formula; symmetry; system; method; remark; result; experiment
BaCaTe2; P4/mmm; on the lattice of BaSrTe2; LDA; -; bulk modulus K 30 GPa; -
GeV2O6; P-1; at 600 K; r2SCAN+U; -; "phononic part of the thermal conductivity 6.6 W/(m·K); kL (no isotope scattering) 6.6 W/(m·K); lattice thermal conductivity of a polycrystal with 100 nm grains 5.3 W/(m·K); phonon thermal diffusivity 1.8 mm²/s; constant-volume heat capacity 3.64 MJ/(m³ K); anharmonic linewidth/frequency (heat-capacity-weighted, %) 4.4"; -
rhombohedral lithium iron aluminum oxide (Li₄Fe₃AlO₈); No. 166; -; r2SCAN+U; -; mean local plus induced spin moment per Fe atom 5 μ_B; -
trigonal magnesium aluminum sulfide (Mg₂Al₂S₅); No. 164; electrons; HSE06 with spin–orbit coupling; -; "Seebeck coefficient at 600 K and a carrier concentration of 1e+18 cm⁻³ -639 μV K⁻¹; Seebeck coefficient at 600 K and a carrier concentration of 1e+19 cm⁻³ -442 μV K⁻¹; Seebeck coefficient at 600 K and a carrier concentration of 1e+20 cm⁻³ -251 μV K⁻¹; Seebeck coefficient at 600 K and a carrier concentration of 1e+21 cm⁻³ -90 μV K⁻¹"; -
monoclinic F₄SbTl; No. 14; -; r²SCAN; -; "F_vib(50 K) 34 meV per atom; F_vib(100 K) 28 meV per atom; F_vib(200 K) 4 meV per atom; F_vib(298 K) -29 meV per atom; F_vib(600 K) -174 meV per atom; F_vib(1000 K) -425 meV per atom"; -
Hf3NiPd3As4; Pm; at 600 K; r²SCAN; -; "frequency at 50% cumulative lattice thermal conductivity for 100 nm grains 46 cm⁻¹; frequency at 90% cumulative lattice thermal conductivity for 100 nm grains 89 cm⁻¹"; -
eta-AuSn4; Ccce; -; PBEsol with spin–orbit coupling; -; "ΔSC 0.32 meV; superconducting gap spread 25 %; London penetration depth λL 49 nm; coherence length 290 nm; renormalized Sommerfeld coefficient γ0(1 + λep) 9.0 mJ/(K² mol of formula units); Fermi-level density of states g(EF) summed over spin 0.44 per eV per atom"; -
Hf5S6Se4; C2/m; sheet, 2 layers; r2SCAN+D3(BJ); doubtful; electron effective mass m* 0.46 mₑ; -
monoclinic cobalt platinum sulfide (CoPtS₄); No. 12; -; r2SCAN+rVV10; -; computed band gap including spin-orbit coupling 0.00 eV; -
triclinic C₁₄H₁₅NO₆; No. 2; -; r2SCAN+rVV10; -; "energy above the ground-state hull 307 meV per atom; cohesive energy Ec 4.85 eV/atom; volumetric mass density 1.46 g/cc"; -
In4Al4SnSiTe8; P-4; temperature: 600, bands: hse06, carriers: electrons, doping: 19; strained cells' stresses (r2SCAN+rVV10); -; AMSET input longitudinal modulus 58 GPa; -
cubic magnesium oxide (MgO); No. 225; uniaxial strain ε = +2% along [001]; GW (G0W0 from HSE06); -; computed minimum direct band gap 8.006 eV; unstrained MgO (Fm-3m): band gap 8.0 eV (probably optical gap)